Computed values

Crystal & Space group & Case & Theory & Remark & Result & expt. \\
\hline
Co$_3$Al & #63 & - & r2SCAN & - & formation energy relative to the convex hull 37 meV per atom; atomisation energy per atom 4.67 eV atom⁻¹; DOS at the Fermi level 0.68 per eV per atom; unrenormalised electronic heat capacity coefficient 6.40 mJ/(mol K²); mass density 7.44 g/cm³ & - \\
NdRh3Si2 & P6/mmm & - & r2SCAN & - & formation energy relative to the convex hull 42 meV per atom; DOS at the Fermi level 0.24 per eV per atom; unrenormalised electronic heat capacity coefficient 3.42 mJ/(mol K²); mass density 8.65 g/cm³ & - \\
HfNbAsP & P63mc & on the lattice of HfZrAsP & PBEsol+DMFT & - & linear specific heat coefficient γ 4.856 mJ/(mol K²) & - \\
Sc$_8$Au$_2$C$_3$N$_3$ & #164 & - & r2SCAN & - & formation energy relative to the convex hull 114 meV per atom; atomisation energy per atom 5.91 eV atom⁻¹; DOS at the Fermi level 0.46 per eV per atom; unrenormalised electronic heat capacity coefficient 17.4 mJ/(mol K²); mass density 6.09 g/cm³; SOC-corrected formation energy -1.148 eV atom⁻¹ & - \\
a-SiN:H (72 at.% Si, 5 at.% N and 23 at.% H, 2.195 g/cc) & - & - & r2SCAN+rVV10 & a learned potential made the glass & phonon entropy at 300 K 1.98 k_B per atom; zero-point energy 98.4 meV per atom & - \\
GaHf6N3 & P21/m & - & r2SCAN & - & formation energy relative to the convex hull 104 meV per atom; atomisation energy per atom 6.80 eV atom⁻¹; DOS at the Fermi level 0.44 per eV per atom; unrenormalised electronic heat capacity coefficient 10.3 mJ/(mol K²); mass density 12.85 g/cm³; SOC-corrected formation energy -1.266 eV atom⁻¹ & - \\
BaNiCrS3 & Cmcm & - & r2SCAN & - & formation energy relative to the convex hull 73 meV per atom; atomisation energy per atom 4.46 eV atom⁻¹; DOS at the Fermi level 0.38 per eV per atom; unrenormalised electronic heat capacity coefficient 5.34 mJ/(mol K²); mass density 4.78 g/cm³ & - \\
kyanite (Al2SiO5) & P-1 & - & r2SCAN & - & vibrational entropy at 50 K 0.8 J/(mol K); vibrational entropy at 100 K 8.8 J/(mol K); vibrational entropy at 200 K 43.2 J/(mol K); vibrational entropy at 298 K 83.2 J/(mol K); vibrational entropy at 600 K 188.0 J/(mol K); vibrational entropy at 1000 K 280.8 J/(mol K) & standard entropy 83.81 J/(mol K) (kyanite, single crystal, 298 K) \\
ScNi$_6$Zn$_6$ & #71 & - & r2SCAN & - & formation energy relative to the convex hull 41 meV per atom; atomisation energy per atom 3.41 eV atom⁻¹; DOS at the Fermi level 0.47 per eV per atom; unrenormalised electronic heat capacity coefficient 14.4 mJ/(mol K²); mass density 7.89 g/cm³ & - \\
HfMoSi & #62 & - & r2SCAN & - & vibrational entropy at 50 K 5.4 J/(mol K); vibrational entropy at 100 K 22.5 J/(mol K); vibrational entropy at 200 K 56.1 J/(mol K); vibrational entropy at 298 K 81.3 J/(mol K); vibrational entropy at 600 K 130.5 J/(mol K); vibrational entropy at 1000 K 168.0 J/(mol K) & - \\
Ra5HO4 & C2/m & - & r2SCAN & - & formation energy relative to the convex hull 60 meV per atom; atomisation energy per atom 4.14 eV atom⁻¹; DOS at the Fermi level 0.26 per eV per atom; unrenormalised electronic heat capacity coefficient 6.2 mJ/(mol K²); mass density 8.38 g/cm³; SOC-corrected formation energy -2.045 eV atom⁻¹ & - \\
CsK$_2$OsBr$_8$ & #10 & - & r2SCAN+rVV10 & - & formation energy relative to the convex hull 44 meV per atom; atomisation energy per atom 3.03 eV atom⁻¹; DOS at the Fermi level 0.13 per eV per atom; unrenormalised electronic heat capacity coefficient 3.7 mJ/(mol K²); mass density 4.58 g/cm³; SOC-corrected formation energy -1.117 eV atom⁻¹ & - \\
Ni$_2$SnTe$_3$ & #164 & - & r2SCAN+rVV10 & - & formation energy relative to the convex hull 45 meV per atom; atomisation energy per atom 3.69 eV atom⁻¹; DOS at the Fermi level 0.60 per eV per atom; unrenormalised electronic heat capacity coefficient 8.52 mJ/(mol K²); mass density 7.67 g/cm³; SOC-corrected formation energy -0.220 eV atom⁻¹ & - \\
Ti6ON2 & P-31m & - & r2SCAN, harmonic & - & r2SCAN ratio of the top to the bottom of the first phonon gap (1 if gapless) 1.14; phonon zero-point energy computed with the r2SCAN functional 62.0 meV per atom; entropy of lattice vibrations at 298 K at the r2SCAN level 165.6 J/(mol K); harmonic vibrational heat capacity per unit volume at 298 K calculated with r2SCAN 2.714 MJ/(m³·K) & - \\
MgHgSeS & #160 & - & r2SCAN+rVV10 & - & vibrational entropy at 50 K 35.2 J/(mol K); vibrational entropy at 100 K 68.0 J/(mol K); vibrational entropy at 200 K 120.0 J/(mol K); vibrational entropy at 298 K 155.6 J/(mol K); vibrational entropy at 600 K 222.8 J/(mol K); vibrational entropy at 1000 K 273.2 J/(mol K) & - \\
TaNbVWTe$_8$ & #8 & - & PBEsol+DMFT & - & linear specific heat coefficient γ 37.50 mJ/(mol K²) & - \\